First-principles data

Crystal	Space group	System	Method	Remark	Magnetization M [μB/atom]
CaBi₄O₉	Cmc2₁, orthorhombic	-	r2SCAN+rVV10	-	0.00
Sr4Tl3Pb	I4/mmm	-	r2SCAN	-	0.00
Na₃Pd₅F₁₂	C2/m, monoclinic	-	r2SCAN	-	0.15
Ta₃Ir₄Co	P4/mmm, tetragonal	with the lattice vectors of Ta₃Ir₄Al	r2SCAN	-	0.36
CuZn₂AlS₄	I4̄2m, tetragonal	-	HSE06	-	0.00
CsRb₃Np₂Te₆	C2/m, monoclinic	-	r2SCAN+rVV10	-	0.00
NaW2O2Br6	Imm2	-	r2SCAN+U+rVV10	-	0.00
LiAuSe2	C2/m	-	r2SCAN+rVV10	-	0.00
KCu2InCl8	P-1	-	r2SCAN+rVV10	-	0.00
TiV₂PtN	P4/mmm, tetragonal	-	r2SCAN	-	0.00
Sr₂MgRuO₆	C2/m, monoclinic	-	r2SCAN	-	0.20
Re₇Fe	Fm3̄m, cubic	with the lattice vectors of Mn₇Fe	PBEsol	-	0.00
BiMnSnO₆	Pc, monoclinic	-	r2SCAN+U	-	0.00
CaC2-type CeC₂	-	-	optB88-vdW	-	0.00
PdCrO₄	I4₁md, tetragonal	(110) surface plane, 6.7-Å-thick slab	LDA	-	0.10
Au₇Hg	R3̄m, rhombohedral	-	r2SCAN	-	0.00
Rb₃NaPu₂O₉	P3̄m1, trigonal	-	r2SCAN+U	-	0.00
Ba₂CrNbO₆	Fm3̄m, cubic	ε = +1.6% along [111], all other strain components zero	HSE06	not the ground state	0.30
V6PdGa	Pm-3	-	r2SCAN	-	0.00
PdP₃	Im3̄, cubic	-	r2SCAN	-	0.00
La₅Co₂Cu₂	Ima2, orthorhombic	-	r2SCAN	-	0.00
V₅RuFe₄	P4/mmm, tetragonal	-	r2SCAN	doubtful	0.30
BaIn₂Bi	Cmcm, orthorhombic	-	r2SCAN+rVV10	-	0.00
ZrTaV2Ge2	P4mm	-	r2SCAN	-	0.00